Computed values

| crystal | space group | system | method | result |
|---|---|---|---|---|
| rubidium hydride (100)/barium stannate (100) | - | - | r2SCAN+rVV10 with HSE06 band edges | barrier height for holes going from RbH to BaSnO3 0.128 eV; barrier height for electrons going from BaSnO3 to RbH 1.44 eV |
| Sc6SnSe5 | C2/m | - | r2SCAN | electronic density of states N(E_F) with SO coupling 0.52 per eV per atom |
| Al2Te5 | I4/m | - | PBEsol | formation enthalpy -0.29 eV per atom |
| Na3Cd3ReO8 | R-3m | - | r2SCAN | energy above the ground-state hull 63 meV per atom; cohesive energy 4.05 eV per atom; mass density 5.81 g/cm3; E_form (SOC) -1.600 eV per atom |
| ScSbS3 | Pnma | - | r2SCAN+rVV10 | formation enthalpy -1.27 eV per atom |
| ordered Cs0.5K0.5FeS2 | C2 | - | r2SCAN+rVV10 | hole effective mass at 10° from the c axis 0.76 m_0; hole effective mass along [010] 1.4 m_0; hole effective mass at 10° from the a* axis 4.8 m_0 |
| Fe2Al3 | I4/mmm | - | r2SCAN | bulk modulus K 124 GPa |
| Pd5Zn6(110) surface | C2/m | d_slab = 10.5 Å | HSE06 | WF 4.02 eV |